- zinc-blende SiGe (F-43m): MACE-MPA-0 (machine-learned potential) cell volume 173.6 Å³, number of formula units Z 4, volume per atom 21.70 Å³
- Cs2Ag2ZrS3Se (P1): optB88-vdW conventional cell volume (Z = 1) 274.1 Å³